First-principles data

crystal  symmetry  functional  surface χ (semilocal DFT) [eV]  surface ionisation potential from a semi-local functional [eV]
ScSeS(0 1 1) surface  No. 2  r2SCAN+rVV10  4.71  5.89